First-principles data

CoNaCl₃ (Cc) / PBE / magnetic moment 0.00 μB/formula unit
3R-tantalum carbosulfide (R3̄m) / r²SCAN / magnetic moment 0.00 μB/formula unit
CoIr₂Ru₃ (P3̄m1) / PBEsol (remark: another spin order may be lower) / magnetic moment 1.23 μB/formula unit
tricalcium uranate (Ca₃UO₆) (P2₁/c) / r²SCAN / magnetic moment 0.00 μB/formula unit
BaAuZnSb2 (I-4m2) / r²SCAN+rVV10 / magnetic moment 0.00 μB/formula unit
Cu₂ErAs₂ (P3̄m1) / r²SCAN (remark: another spin order may be lower) / magnetic moment 2.85 μB/formula unit
Ti2CuAlB5 (Cmcm) / r²SCAN / magnetic moment 0.00 μB/formula unit
Ta₂TiB₆ (R3̄m) / r²SCAN / magnetic moment 0.00 μB/formula unit
Fe2CoNi (F222) / optB86b-vdW (remark: another spin order may be lower) / magnetic moment 7.20 μB/formula unit
Cr₄Rb₃F₁₂ (R3̄m) / r²SCAN+U / magnetic moment 15.00 μB/formula unit
TiNa₂Cs₂Te₄ (P4₂/mcm) / r²SCAN+rVV10 / magnetic moment 0.00 μB/formula unit
BiRb₃O₃ (P2₁3) / r²SCAN+rVV10 / magnetic moment 0.00 μB/formula unit
In₁₁Rh₃ (Pm) / r²SCAN / magnetic moment 0.00 μB/formula unit
Ni₄Zn₃Sb₂O₁₂ (C2/c) / r²SCAN+U / magnetic moment 0.00 μB/formula unit
Al₂Mg₂BaN₄ (P4/m) / PBE / magnetic moment 0.00 μB/formula unit
EuNaCl₄ (P2/c) / r²SCAN+rVV10 / magnetic moment 6.0 μB/formula unit
Co₂CeGeSi (I4mm) / SCAN / magnetic moment 1.29 μB/formula unit
PdPt₂Ni₂Ru (I4̄m2) / PBEsol (remark: doubtful; another spin order may be lower) / magnetic moment 0.76 μB/formula unit
W₃SeS₅ (Cmc2₁) / HSE06+D3 / magnetic moment 0.00 μB/formula unit
GaAuMn (P6₃/mmc) / PBEsol (remark: other calculations of this phase find no net moment) / magnetic moment 3.49 μB/formula unit
InSb₃Te₆ (R3m) / r²SCAN+rVV10 / magnetic moment 0.00 μB/formula unit
CdMnTe2 (R3m) / BLYP (remark: not the ground state) / magnetic moment 5.0 μB/formula unit
EuGeO₃ (Pm3̄m) / r²SCAN (remark: the magnetic order is undecided) / magnetic moment 6.80 μB/formula unit
Hf₂RbBr₉ (P2/c) / r²SCAN+rVV10 / magnetic moment 0.00 μB/formula unit